We ran r2SCAN meta-GGA on the (221) surface of Zr3Sn (Pm-3m) and found that its surface energy is 1.64 J/m².
When V<sub>5</sub>B<sub>6</sub>(131) surface (Cmmm) is calculated with r2SCAN meta-GGA, the surface energy is 3.21 J/m².
When HfPdCuGa(110) surface (F-43m) (film thickness 8.8 Å) is calculated with HSE06 hybrid DFT (remark: doubtful: it includes the strain energy of another functional's geometry), the surface energy is 1.66 J/m².
We ran r2SCAN meta-GGA on the (20-23) surface of MgAu2Ga (P63/mmc) and found that its surface energy is 0.98 J/m².